{"compound": "barium zinc niobate", "space_group": "P-3m1, trigonal", "system": "oxygen monovacancy, crystallographic site 6i, (x, y, z) = (0.17, 0.83, 0.68)", "method": "DD-RSH-CAM", "remark": "further charges may be stable", "double donor level (2+/+) above Ev [eV]": 4.30, "double donor level (2+/+) below Ec [eV]": 1.07, "donor level (+/0) above Ev [eV]": 4.60, "donor level (+/0) below Ec [eV]": 0.77}
{"compound": "Ti3S4Te2", "space_group": "C2/m, monoclinic", "method": "optB88-vdW", "cell volume per atom [A^3/atom]": 23.7}